1. NbRh in Pmma: PET-OMAD-S (machine-learned potential) unit cell volume (4 atoms) 61.56 Å³
2. Ag3In in Pmm2: PET-MAD-S 1.6 (machine-learned potential) unit cell volume 73.98 Å³, number of atoms in the cell 4
3. Fe9Al2Ge in P-3m1: DFT-PBEsol unit cell volume 139.7 Å³, number of atoms in the cell 12
4. CaF2-type CoSi2: DFT-r2SCAN unit cell volume 150.1 Å³, number of formula units Z 4